Formula  Symmetry  Theory  Field gradient Vzz (Mg) [×10²¹ V/m²]  Field gradient's asymmetry (Mg)  Quadrupole coupling size (Mg) [MHz]  Highest NQR line (Mg) [MHz]
MgZn4Co6O16  Cm, #8  r²SCAN+U  -2.77  0.32  13.3  3.92